DFT results

When Ag2RhF8 [C2/m, No. 12] is calculated with DFT (r2SCAN), the unit cell volume (Z = 2) is 302.7 Å³.
When spinel silver tungstate is calculated with revPBE, the unit cell volume is 893.2 Å³ and the number of formula units Z is 8.
We ran r2SCAN+rVV10 on scandium(III) sulfide [R-3c, No. 167] and found that its unit cell volume (hexagonal axes, 30 atoms) is 629.6 Å³.
When PbSiGe2 [P3m1, No. 156] is calculated with DFT (r2SCAN), the unit cell volume (Z = 2) is 209.8 Å³.